1. rubidium praseodymium terbium selenide (Rb3PrTb2Se6) (C2/m): HSE06 (remark: 4f levels left out) theoretical E_g 2.67 eV